DFT results

compound & space group & theory & remark & result \\
\hline
nickel palladium germanide (NiPdGe) & P4/nmm & r2SCAN & - & unit cell volume (Z = 2) 80.94 Å³ \\
Ba5SrO2S4 & C2/m & HSE06 & - & unit cell volume 664.0 Å³; number of atoms in the cell 24; volume per atom 27.67 Å³ \\
Mg-Ta-Au compound MgTaAu6 & P4/mmm & r2SCAN & - & unit cell volume 140.5 Å³; number of atoms in the cell 8 \\
Nb-V-Mo compound Nb5VMo4 & P4/mmm & r2SCAN & - & unit cell volume (Z = 1) 165.7 Å³ \\
NiZnO2 & P1 & CHGNet 0.3.0 (machine-learned potential) & doubtful: it relaxed to a cell whose proportions differ from the given one's by over 8% & unit cell volume 92.45 Å³; number of formula units Z 2 \\
Ta-Pt-Sn compound TaPt6Sn & P4/mmm & HISS & - & unit cell volume 125.9 Å³; number of formula units Z 1 \\
BaP2N4 & Ima2 & PBE & - & unit cell volume (Z = 4) 380.2 Å³; volume per atom 13.58 Å³ \\
Pd-Ni compound PdNi & C2/m & MACE-MPA-0 (machine-learned potential) & - & unit cell volume 212.6 Å³; number of formula units Z 8 \\